When BiTeI [P3m1] is calculated with HSEsol (remark: the highest polar mode's), the zone-centre transverse optical phonon frequency is 156 1/cm.